First-principles data

- Ta3VCr7Al (space group No. 156): r²SCAN computed bandgap energy 0.00 eV
- BaVF6 (space group No. 2): r2SCAN+U shifted to the HSE06 gap zero-frequency electronic refractive index 1.61, electronic contribution to the dielectric constant 2.59, index of refraction at 589 nm 1.63, optical birefringence (λ → ∞) 0.049, birefringence (λ = 589 nm) 0.052, Vd 46
- AlCrF6 (space group No. 148), absolute temperature 300 K: r2SCAN+U frequency at which the normalised accumulated lattice thermal conductivity for 100 nm crystallites reaches 50% 121 cm⁻¹, frequency at which the normalised accumulated lattice thermal conductivity for 100 nm crystallites reaches 90% 354 cm⁻¹
- V3CP (space group No. 62): r²SCAN CIE L* 80, CIELAB a* -1, CIELAB yellow-blue coordinate b* 1, CIELAB chroma 2
- Ti2SnO6 (space group No. 162), Sn vacancy, growth conditions giving the lowest defect formation energy: r2SCAN with HSE06 band edges formation energy (charge +1, Fermi level at VBM) 5.28 eV, formation energy (charge 0, Fermi level at VBM) 6.33 eV, formation energy (charge -1, Fermi level at VBM) 8.52 eV, formation energy (charge -4, Fermi level at VBM) 11.44 eV
- Ba4PbSbO8 (space group No. 65): r²SCAN atomic volume 17.5 Å3/atom
- WMoSe2Te2 (space group Cm), sheet, 1 layer: LDA surface ionization potential (IP) 5.21 eV
- aluminum hafnium oxynitride glass (Al0.82Hf0.18O0.862N0.485): r²SCAN (remark: a learned potential made the glass) low-frequency dielectric constant 11.278
- La2AuZn3 (space group No. 69): r²SCAN interband contribution to ε2 at 3 eV 6.1, interband contribution to ε2 at 5 eV 7.2
- C12H12Cl4CuN2 (space group P-1): r2SCAN+rVV10 bulk-to-shear modulus ratio 3.11, longitudinal sound velocity 3.99 km s⁻¹, vt 1.90 km s⁻¹, Debye-averaged speed of sound 2.13 km s⁻¹, θ_Debye 284 K, lower limit of lattice thermal conductivity 0.87 W/m·K
- Cu2Bi2O2SSe (space group No. 99): HSE06+D3(BJ) K0 102 GPa
- Ti2TaNbCu8 (space group No. 12), (010) biaxial strain, ε = -1%: PET-OMAD-S (machine-learned potential) lowest Γ-point phonon frequency excluding acoustic modes (imaginary reported as negative) 75.77 cm⁻¹
- Sc2PtAuGe2 (space group No. 156): r²SCAN absorption cross section per unit volume of a small sphere in water from 400 to 700 nm 11 μm²/μm³, absorption cross section per unit volume of a small sphere in water from 700 to 1350 nm 5.5 μm²/μm³
- BiCuSn2Se4 (space group R3m): r²SCAN total magnetic moment per atom 0.00 μB per atom
- CuRuF6 (space group P-1), at 600 K: r²SCAN median vg (heat carriers, highest-κ direction) 2.5 km s⁻¹, median τ of heat-carrying phonons along the κ_max direction 2.7 ps
- Mg3Si9B36C (space group No. 160): r²SCAN static relative permittivity 20.3
- MgNi2Sn (space group P63/mmc): r²SCAN avg. Im ε_inter for λ from 800 to 2500 nm 14
- HfTi2 (space group No. 191), with the lattice vectors of HfZr2: HISS lowest Γ-point phonon frequency excluding acoustic modes (imaginary reported as negative) -44.50 cm⁻¹
- AuBi2As (space group No. 160): r2SCAN+rVV10 electronic DOS at the Fermi energy 0.38 per eV per atom
- AgNiF5 (space group No. 15): r2SCAN+U and HSE06 electronic contribution to the dielectric constant 4.32, vibrational part of the static dielectric constant 1.70, index of refraction 2.08, birefringence 0.969, sub-bandgap reflectance 0.123, clamped-ion polarisability 11.6 Å³ per formula unit
- monoclinic InGaO3 (space group C2/m): r2SCAN+rVV10 E_f -2.02 eV atom⁻¹
- YPtZn (space group No. 62): r²SCAN electronic DOS at the Fermi energy 0.48 per eV per atom
- MgHg3Se4 (space group No. 215), hole carriers: r2SCAN + SOC (remark: The undoped crystal's own electrons and holes change the coefficient by 10 μV/K or more up to 10¹⁸ per cm³ at 300 K, up to 10¹⁹ at 600 K and up to 10²⁰ at 900 K, and the second set's often at heavier doping and lower temperature too. Those values, of which some even have their sign reversed, hang on the gap, and on giving electrons and holes the same relaxation time. r2SCAN usually makes a gap too narrow. HSE06 gives these bands a gap of 0.65 eV) (S²σ/τ)_max at T = 300 K 9.1 ×10¹⁰ W/(m K² s), (S²σ/τ)_max at T = 600 K 33 ×10¹⁰ W/(m K² s), (S²σ/τ)_max at T = 900 K 60 ×10¹⁰ W/(m K² s)
- Mg4CoZn (space group No. 140): r²SCAN average Bader charge of Mg 1.31 e, average Bader charge of Co -3.21 e, average Bader charge of Zn -2.02 e